First-principles data

MACE-MPA-0 (machine-learned potential) run on HgMn6Te7 (I-4m2) finished: unit cell volume (28 atoms) = 940.3 Å³
EAM (force field) run on Co2PdPt (P21/m) finished: volume of the conventional unit cell (8 atoms) = 104.1 Å³
r2SCAN+rVV10 run on HfS2 (R-3m) finished: unit-cell volume (hexagonal axes) = 206.0 Å³, number of atoms in the cell = 9, volume per atom = 22.89 Å³
SCAN+rVV10 run on IrAg2In3 (P2/m) finished: unit cell volume = 111.4 Å³, number of formula units Z = 1
DFT (r2SCAN) run on LiSbS (P21/m) finished: unit cell volume (6 atoms) = 141.0 Å³, volume per atom = 23.50 Å³
DFT (r2SCAN) run on LiInGeSe4 (I-4) finished: cell volume (14 atoms) = 367.5 Å³
DFT (r2SCAN) run on DyPt2Ge2 (I4/mmm) finished: unit cell volume = 184.2 Å³, number of formula units Z = 2, volume per atom = 18.42 Å³
LAK run on ordered Sn0.5Ge0.25Si0.25 (P3m1) finished: unit cell volume = 117.7 Å³, number of atoms in the cell = 4
PET-MAD-S 1.6 (machine-learned potential) run on LaInSe2 (P21) finished: unit cell volume = 222.1 Å³, number of atoms in the cell = 8, volume per atom = 27.76 Å³
hybrid DFT (HSE06) run on In3GaAsP3 (Pm) finished: unit cell volume (8 atoms) = 199.4 Å³
HSE06+D3 run on LiReO2F4 (P-421m) finished: volume of the conventional unit cell (16 atoms) = 196.2 Å³
DFT (PBE) run on TaW2Ti (Pmmm) finished: unit-cell volume (4 atoms) = 66.52 Å³